At the r2SCAN meta-GGA level, NaLi3Pa2Se6 [C2/m] shows a zz component of the Na electric-field-gradient tensor in its principal axis system of 0.25 ×10²¹ V/m², an asymmetry parameter η of the Na EFG tensor of 0.35, a modulus of the sodium nuclear quadrupole coupling e²Qq/h of 0.618 MHz and a highest Na NQR frequency of 0.315 MHz.

At the r2SCAN with spin–orbit coupling level, conduction-band electrons in kyanite (Al2SiO5) shows a peak relaxation-time-normalized power factor at 300 K of 2.7 ×10¹⁰ W/(m K² s), a peak relaxation-time-normalized power factor at 600 K of 7.5 ×10¹⁰ W/(m K² s) and a peak relaxation-time-normalized power factor at 900 K of 14 ×10¹⁰ W/(m K² s).